DFT results

Formula	Symmetry	Case	Theory	Remark	γ [mJ/(mol K²)]	experimental value
VNi6Ge6	P6/mmm	on the lattice of HfNi6Ge6	PBEsol+DMFT	-	55.25	-
CoInSn	F-43m	-	PBEsol+DMFT	-	7.116	-
RhCo4Ga5	P4/mmm	(110) surface, 4.1 Å film	PBEsol+DMFT	-	101.9	-
V2MoCrN4	P-6m2	-	PBEsol+DMFT	-	12.424	-
CoSn4	Ccce	-	PBEsol+DMFT	-	5.515	-
FeIr2	C2/m	-	PBEsol+DMFT	not the ground state	25.383	-
FeNiS	P-3m1	-	PBEsol+DMFT	-	8.892	-
NiCo6In	P4/mmm	-	PBEsol+DMFT	-	114.72	-
V5Co6Si	Cmmm	-	PBEsol+DMFT	-	119.47	-
ErTiGe	-	(001) thin film, about 8 Å thick, with Y for the outermost Er	PBEsol+DMFT	-	8.148	-
rock-salt titanium nitride (TiN)	Fm-3m	+1% biaxial strain in the (111) plane	PBEsol+DMFT	-	2.416	unstrained TiN (B1, Fm-3m): Sommerfeld coefficient = 3.3 mJ/(mol K²) (low-temperature specific heat)
Ti4FeZn	P4/mmm	(110) surface, 6.2 Å film	PBEsol+DMFT	-	28.824	-